DFT results

Calculations on trigonal Nb1 Re1 Se1 Te3 (space group P3m1) with HSE06 yield a total spin moment of 0.02 μB/formula unit.

With optB86b-vdW, we obtain for trigonal Pb1 Sb4 Te7 (space group P3̄m1) a total spin moment of 0.00 μB/formula unit.